formula & space group & system & functional & remark & result \\
\hline
K$_3$NaTh$_2$O$_6$ & C2/c & O monovacancy (V$_{\mathrm{O}}$), 8f lattice site located at 0.15, 0.27, 0.65 & r2SCAN with HSE06 band edges & further charges may be stable & transition level above valence band (+2/+1) 2.41 eV; transition level below conduction band (+2/+1) 2.85 eV; transition level above valence band (+1/0) 4.08 eV; transition level below conduction band (+1/0) 1.19 eV \\
MgSiAsP & I2$_1$2$_1$2$_1$ & As monovacancy (V$_{\mathrm{As}}$) & DD-RSH-CAM & - & transition level above valence band (0/-1) 1.32 eV; transition level below conduction band (0/-1) 0.71 eV \\
rutile tin(IV) oxide & P4$_2$/mnm & substitutional F impurity at the O site (F$_{\mathrm{O}}$) & DD-RSH-CAM & further charges may be stable & transition level above valence band (+1/0) 4.11 eV; transition level below conduction band (+1/0) 0.03 eV \\
BaAuSF & Cmme & Ba-on-Au antisite (Ba$_{\mathrm{Au}}$) & DD-RSH-CAM & further charges may be stable & transition level above valence band (+1/0) 2.51 eV; transition level below conduction band (+1/0) 0.64 eV \\
KMgP3O9 & P-6c2 & interstitial H & r2SCAN with HSE06 band edges & - & transition level above valence band (+1/-1) 3.87 eV; transition level below conduction band (+1/-1) 3.15 eV \\
monoclinic monocalcium gallate & - & O monovacancy (V$_{\mathrm{O}}$), on the 4e position, fractional coordinates 0.03, 0.53, 0.82 & r2SCAN with HSE06 band edges & further charges may be stable & transition level above valence band (+2/0) 2.71 eV; transition level below conduction band (+2/0) 2.17 eV \\
AgBi$_4$F$_{13}$ & I$\bar{4}$ & H in an interstitial position (H$_{\mathrm{i}}$) & HSE06 hybrid DFT & - & transition level above valence band (+1/-1) 3.64 eV; transition level below conduction band (+1/-1) 2.02 eV \\
IrPS & P213 & F on S's site & r2SCAN with HSE06 band edges & - & transition level above valence band (+1/0) 1.97 eV; transition level below conduction band (+1/0) 0.74 eV; transition level above valence band (0/-1) 2.28 eV; transition level below conduction band (0/-1) 0.44 eV \\
ordered Hg$_{0.5}$Cd$_{0.5}$Te & P$\bar{4}$m2 & H in an interstitial position (H$_{\mathrm{i}}$) & DD-RSH-CAM & - & transition level above valence band (+1/0) 0.96 eV; transition level below conduction band (+1/0) 0.00 eV \\
scheelite scandium orthovanadate & - & substitutional Mo impurity at the vanadium site (Mo$_{\mathrm{V}}$) & HSE06 hybrid DFT & further charges may be stable & transition level above valence band (+1/0) 3.22 eV; transition level below conduction band (+1/0) 0.76 eV \\
ordered CdSe$_{0.5}$S$_{0.5}$ & P$\bar{4}$m2 & substitutional N impurity at the S site (N$_{\mathrm{S}}$) & HSE06 hybrid DFT & - & transition level above valence band (0/-1) 0.45 eV; transition level below conduction band (0/-1) 1.31 eV \\
Sr$_2$GaSiP & P2$_1$/m & Ga-on-Sr antisite (Ga$_{\mathrm{Sr}}$), on the 2e position, fractional coordinates 0.18, 0.25, 0.4 & r2SCAN+rVV10 with HSE06 band edges & - & transition level above valence band (+1/0) 0.43 eV; transition level below conduction band (+1/0) 0.01 eV \\